Computed values

| Formula | Space group | Theory | Unit-cell volume [Å³] | Number of formula units Z |
|---|---|---|---|---|
| tetragonal Sc₄NbCo₅ | P4/mmm | PET-OMat-S (machine-learned potential) | 152.1 | 1 |